Calculated properties

Co₂₁Sc₂B₆ (No. 225) | PBE | conventional cell volume (116 atoms) 1170 Å³
AlGa₃ (No. 123) | SCAN | conventional cell volume 67.99 Å³ | number of formula units Z 1